Calculated properties

* Al2Cu2SeSTe2 [C2]: r²SCAN (remark: doubtful) average high-frequency dielectric constant 7.619, directionally averaged long-wavelength refractive index 2.760
* Ta3SBr7 [Cm], for T = 300 K: r²SCAN+rVV10 lattice thermal conductivity along the a axis within a single 100 nm grain 3.5 W/(m·K), intragranular κ_lat along the b axis (grain size 100 nm) 3.5 W/(m·K), grain-interior phonon thermal conductivity parallel to c at 100 nm grain size 2.0 W/(m·K)
* CdCu2SiSeTe3 [Cm], uniaxial [100] strain of -1%: r²SCAN lowest optical phonon frequency at Γ (imaginary shown as negative) 45.06 cm⁻¹
* LaRu2In2B [P4/mmm]: r²SCAN size of the Ru NMR quadrupolar coupling CQ 75.0 MHz, highest NQR transition frequency for Ru 21.9 MHz, Vzz(In) -1.87 ×10²¹ V/m², In quadrupolar asymmetry parameter ηQ 0.00, size of the In NMR quadrupolar coupling CQ 34.8 MHz, highest NQR transition frequency for In 5.81 MHz
* ScSr2S3 [P-3m1]: r²SCAN K0 67 GPa
* YSe [P63/mmc]: r²SCAN unscreened intraband plasma energy 2.71 eV, unscreened plasma energy (minimum over polarisation directions) 2.00 eV, lowest-energy plasmon 2.91 eV, transparency window width above the plasmon energy 0.00 eV, −Re(ε)/Im(ε) at a wavelength of 633 nm 0.96, solar absorptance of an opaque sample 39 %
* Ga3AuPt4Y2 [P-4m2]: r²SCAN Y 4d PDOS per atom integrated over occupied states 1.9, centroid of the occupied Y 4d PDOS (EF = 0) -2.98 eV, Pt 5d PDOS per atom integrated over occupied states 9.0, centroid of the occupied Pt 5d PDOS (EF = 0) -3.66 eV, Au 5d PDOS per atom integrated over occupied states 9.6, centroid of the occupied Au 5d PDOS (EF = 0) -4.85 eV
* amorphous Al0.9Ga0.1O1.09N0.27 on GaN: r²SCAN with hybrid band edges (remark: a learned potential made the glass) ΔEv (barrier for holes from GaN into Al0.9Ga0.1O1.09N0.27) 0.648 eV